Computed values

Ni₂SeBr₂ (P6₃/mmc, #194) / r²SCAN+rVV10 / unit cell volume: 203.0 Å³ / number of atoms in the cell: 10 / volume per atom: 20.30 Å³
CsRbSi2 (C2/c) / r²SCAN+rVV10 / unit cell volume: 1159 Å³ / number of formula units Z: 8
KPN₂ (Fd3̄m, #227) / mBEEF / unit cell volume (Z = 8): 404.8 Å³
strontium disulfide (SrS₂) (I4/mcm, #140) / r²SCAN+rVV10 / unit cell volume: 283.8 Å³ / number of atoms in the cell: 12
CaMgV4O10 (Amm2) / r2SCAN meta-GGA / unit cell volume (Z = 2): 429.5 Å³ / volume per atom: 13.42 Å³
InGa₂BSb₃P (Cm, #8) / r2SCAN meta-GGA / unit cell volume: 405.2 Å³ / number of formula units Z: 2
CaZn₅O₆ (C222, #21) / DFT (PBEsol) / unit cell volume (Z = 2): 299.9 Å³
PbF2 (Fm-3m) / CHGNet 0.3.0 (machine-learned potential) / unit cell volume: 216.2 Å³ / number of formula units Z: 4
MgCdB4C4 (P2/m) / SevenNet-0 (machine-learned potential) / unit cell volume: 103.4 Å³ / number of formula units Z: 1
CsTlCu₂Cl₄ (I222, #23) / PET-OMAD-S+D3(BJ) (machine-learned potential) (remark: doubtful: it relaxed to a cell whose proportions differ from the given one's by over 8%) / unit cell volume: 426.4 Å³ / number of atoms in the cell: 16
rhodium monogermanide (RhGe) (Pnma, #62) / MS2 / unit cell volume: 117.8 Å³ / number of formula units Z: 4
La₃Pd₃Ge (Imm2, #44) / r2SCAN meta-GGA / unit cell volume (Z = 2): 347.2 Å³ / volume per atom: 24.80 Å³